Calculated properties

When triclinic CaSi2O5 is calculated with DFT (r2SCAN), the wavenumber of the most intense infrared band is 875 cm⁻¹, the highest infrared intensity among the vibrational modes is 1025 km/mol, the total infrared intensity is 6691 km/mol and the highest LO frequency of the IR-active modes is 1085 cm⁻¹.